Computed values

CrNbHfN$_{3}$ (P3m1, no. 156) / PBEsol (remark: not the ground state) / total magnetic moment: 0.00 μB per formula unit
La$_{2}$FeGaC (P4/mmm, no. 123) / r2SCAN (remark: another spin order may be lower) / magnetic moment per formula unit: 1.36 μB
UHf$_{2}$B$_{6}$ (P6/mmm, no. 191) / PBE / net magnetic moment per formula unit: 0.00 μB
Li$_{4}$Ca(BO$_{3}$)$_{2}$ (Pnnm, no. 58) / HSE06 / magnetic moment per formula unit: 0.00 μB